First-principles data

Task: estimate the DFT (LDA) result for ZnBeGe₂P₂As₂ (P1).
Answer: energy of mixing from BeGePAs and ZnGePAs in the Cc structure 7.851 meV/atom and hole mass (harmonic mean over directions) 0.176 m_e